Simulation summary

AMSET (on r²SCAN's bands) predicts that Ba<sub>2</sub>TeF<sub>2</sub> [P-3m1] (wavelength: 193, thickness: 2000, diameter: 80, bias: 5, gap: HSE06, bands: semilocal) has an electron drift mobility in the photodiode of 8.1 cm²/(V s) and a photodiode hole mobility μ<sub>h</sub> of 4.8 cm²/(V s). AMSET (on HSE06's bands) gives monoclinic GaTe [C2/m] an electron drift mobility in the photodiode of 197.4 cm²/(V s) and a photodiode hole mobility μ<sub>h</sub> of 75.8 cm²/(V s). AMSET (on r²SCAN's bands) predicts that LaSeF [P6<sub>3</sub>/mmc] has an electron drift mobility in the photodiode of 30.0 cm²/(V s) and a photodiode hole mobility μ<sub>h</sub> of 14.7 cm²/(V s).